Simulation summary

formula, symmetry, functional, remark, result
Ir-Co-Pt-Al compound IrCoPtAl, P4mm, PET-OMat-S (machine-learned potential), -, volume of the conventional unit cell 54.93 Å³; number of formula units Z 1
Cu4Cd2Si2Te5S3, P1, HSE, -, volume of the conventional unit cell 395.7 Å³; number of formula units Z 1
indium molybdenum oxide In6MoO12, R-3, r²SCAN, -, volume of the conventional unit cell (hexagonal axes) 700.5 Å³; number of atoms in the cell 57
FeCd2SeTe2, C2/m, MACE-MPA-0 (machine-learned potential), "doubtful: the cells may differ in a second way, such as a distortion that only some of them made, so their differences needn't come from the stated change", volume of the conventional unit cell (Z = 4) 609.1 Å³